Computed values

ruthenium monoboride (Immm, orthorhombic) by r²SCAN => density of states at the Fermi energy 0.29 per eV per atom
CuNi12Cr3 (P4/mmm, tetragonal) by r²SCAN => density of states at the Fermi energy 1.01 per eV per atom
CuPd2Sr2 (C2/c, monoclinic) by r²SCAN => density of states at the Fermi energy 0.31 per eV per atom
Mo6W5Sc (Immm, orthorhombic) by r²SCAN => density of states at the Fermi energy 0.53 per eV per atom
BaW16O56P4 (C2/m, monoclinic) by r2SCAN+U => density of states at the Fermi energy 0.11 per eV per atom
AuAgSe (C2/m, monoclinic) by r²SCAN => density of states at the Fermi energy 0.064 per eV per atom
Au3Pd6Ni2 (P-1, triclinic) by r²SCAN => density of states at the Fermi energy 0.59 per eV per atom
MgPt3B (C2) by r²SCAN => density of states at the Fermi energy 0.27 per eV per atom
IrNiSc3 (Pmmn, orthorhombic) by r²SCAN => density of states at the Fermi energy 0.95 per eV per atom
YbIn2 (P63/mmc) by r²SCAN => density of states at the Fermi energy 0.31 per eV per atom
Ga3In4ZnSr2 (P-4m2, tetragonal) by r²SCAN => density of states at the Fermi energy 0.26 per eV per atom
GaIr5 (Cmmm, orthorhombic) by r²SCAN => density of states at the Fermi energy 0.84 per eV per atom
Hf4Se5S (C2/m, monoclinic) by r²SCAN => density of states at the Fermi energy 0.21 per eV per atom
Zr8Hf (P6/mmm, hexagonal) by r²SCAN => density of states at the Fermi energy 0.78 per eV per atom
V6Ti7 (R-3m, rhombohedral) by r²SCAN => density of states at the Fermi energy 1.49 per eV per atom
Ti5AuGa4 (P4/mmm) by r²SCAN => density of states at the Fermi energy 0.61 per eV per atom
KRh2In9 (P6/mmm) by r²SCAN => density of states at the Fermi energy 0.17 per eV per atom
Ga2Ni9Nb (P4/mmm, tetragonal) by r²SCAN => density of states at the Fermi energy 0.49 per eV per atom
NbTaB2 (Amm2, orthorhombic) by r²SCAN => density of states at the Fermi energy 0.22 per eV per atom
Zn5Ni2La (Immm, orthorhombic) by r²SCAN => density of states at the Fermi energy 0.52 per eV per atom
Pt8Fe2Nb (C2/m, monoclinic) by r²SCAN => density of states at the Fermi energy 0.66 per eV per atom
Sc6Cu5Si (Cmmm) by r²SCAN => density of states at the Fermi energy 0.58 per eV per atom
Al2Fe3Cr (Cmmm, orthorhombic) by r²SCAN => density of states at the Fermi energy 0.62 per eV per atom
Rh4Dy3Ge13 (Pm-3n, cubic) by r²SCAN => density of states at the Fermi energy 0.27 per eV per atom
La12Co6Bi (Im-3) by r²SCAN => density of states at the Fermi energy 0.63 per eV per atom
Zr4HfSc (Immm, orthorhombic) by r²SCAN => density of states at the Fermi energy 0.50 per eV per atom
CuPdLaGe2 (I-4m2, tetragonal) by r²SCAN => density of states at the Fermi energy 0.36 per eV per atom
PdTaB (Cmcm, orthorhombic) by r²SCAN => density of states at the Fermi energy 0.34 per eV per atom
Al2Rh2Sr (P4/nmm, tetragonal) by r²SCAN => density of states at the Fermi energy 0.42 per eV per atom
AlSr2S8O28 (P2_1/c, monoclinic) by r²SCAN => density of states at the Fermi energy 0.22 per eV per atom
PtFrP (P2_1/c, monoclinic) by r2SCAN+rVV10 => density of states at the Fermi energy 0.18 per eV per atom
TiVIr6 (P4/mmm) by r²SCAN => density of states at the Fermi energy 0.46 per eV per atom